AM05 run on Ti2Ge2O7 (C2/m), on the lattice of Ti2Si2O7 finished: calculated band gap = 0.00 eV
DFT-PBEsol run on KAuSe2O8 (P-1), in the unit cell of KAuS2O8 finished: calculated band gap = 1.94 eV